DFT results

1. Ba2Rh2Zn [No. 71]: PBEsol+DMFT calculated bandgap 0.00 eV
2. GdAuAs2 [No. 62]: r²SCAN calculated bandgap 0.00 eV
3. TaMnCo2 [No. 123], magnetic configuration: parallel: r²SCAN calculated bandgap 0.00 eV
4. Ba7Hf4O15 [No. 139]: r2SCAN+rVV10 calculated bandgap 2.88 eV
5. Mg2SnSiN4 [No. 82], -1.5% (001) biaxial strain: DSH calculated bandgap 4.15 eV
6. In3Se4 [No. 166], ultrathin sheet, 1 ML: HSE06+D3(BJ) calculated bandgap 0.00 eV; vs measured: In3Se4 (phase not stated): optical gap = 0.55 eV (approximate, self-doped n-type)
7. Pt5HgZn4 [No. 83]: r²SCAN calculated bandgap 0.00 eV
8. Ba4GaO(100) slab [No. 31], 10.6 Å thick film: GGA-PBEsol calculated bandgap 0.00 eV
9. rock-salt GaN: MVS calculated bandgap 1.99 eV; vs measured: GaN (wurtzite, P63mc): band gap = 3.44 eV (300 K)
10. CuRhI6 [No. 12]: rev-vdW-DF2 calculated bandgap 0.00 eV
11. Sc2ZrMoO8 [No. 65]: r²SCAN calculated bandgap 1.93 eV
12. Sc3RhNi2Ge3 [No. 38]: MS-PBEl calculated bandgap 0.00 eV